{"formula": "Rb4Au4Se2TeS", "sg": "Imm2", "case": "at 4 GPa", "xc": "r2SCAN0", "calculated band gap [eV]": 3.41}
{"formula": "Hf2Si", "case": "(100) surface slab, ≈10 Å thick, Hf → Nb substitution at the outermost Hf sites", "xc": "DFT-r2SCAN", "calculated band gap [eV]": 0.00}
{"formula": "monoclinic LiGaW2O8", "sg": "P2/c, No. 13", "xc": "HSE06+D3", "calculated band gap [eV]": 4.82}
{"formula": "cubic Cs2TlBiF6", "sg": "Fm-3m, No. 225", "xc": "DFT-HSE06", "calculated band gap [eV]": 3.90}
{"formula": "tetragonal CuGa2Te4", "sg": "I-4, No. 82", "xc": "r2SCAN+rVV10", "calculated band gap [eV]": 0.00}
{"formula": "orthorhombic NbVN2", "sg": "Imm2, No. 44", "case": "uniaxially strained by +2.4% along [001]", "xc": "DFT-HSE06", "calculated band gap [eV]": 0.00}
{"formula": "monoclinic KYI4", "sg": "C2/m, No. 12", "xc": "DFT-HSE06", "calculated band gap [eV]": 3.13}
{"formula": "hexagonal GaBr2I", "sg": "P6_3/mmc, No. 194", "xc": "DFT-HSE06", "calculated band gap [eV]": 1.77}
{"formula": "monoclinic CuVO3(010) surface", "sg": "Cm, No. 8", "case": "film thickness 11.0 Å", "xc": "DFT (LDA)", "remark": "doubtful: the gap is so narrow that the bands may be crossed or inverted", "calculated band gap [eV]": 0.11}
{"formula": "Ce3Th4O14", "sg": "C2/m", "xc": "DFT-HSE06", "calculated band gap [eV]": 3.43}
{"formula": "monoclinic Nb3W4Mo4(100) surface", "sg": "C2/m, No. 12", "case": "film thickness 14.3 Å", "xc": "vdW-DF2", "calculated band gap [eV]": 0.00}
{"formula": "orthorhombic CrMnP", "sg": "Pnma, No. 62", "xc": "DFT-r2SCAN", "calculated band gap [eV]": 0.00}